First-principles data

LaIn₃ [#221] / r2SCAN / modulus of elasticity in shear: 30 GPa / modulus of elasticity: 76 GPa
ErCu₄Al₈ [#139] / r2SCAN / modulus of elasticity in shear: 72.8 GPa / modulus of elasticity: 180 GPa / Poisson ratio (ν): 0.24 / mass per unit volume: 5.48 g/cm^3 / inverse volume compressibility: 115 GPa / A^U: 0.04